| Crystal | Space group | Functional | Result |
|---|---|---|---|
| Ca3Ni4Si2 | C2/m | DFT-r2SCAN | ρλ along the worst axis 71.8 ×10⁻¹⁶ Ω m² |
| NiGa2GeO6 | No. 15 | r2SCAN+U and HSE06 | εs 9.9 |
| Hf4Fe2Sn5 | No. 10 | DFT-r2SCAN | average Bader volume of Hf 15.6 Å³; average Bader volume of Fe 16.4 Å³; average Bader volume of Sn 25.6 Å³ |
| Ag5Se | Cmmm | DFT-r2SCAN | L* value 78; a* value 1; CIELAB yellow-blue coordinate b* 5; chroma C* 5 |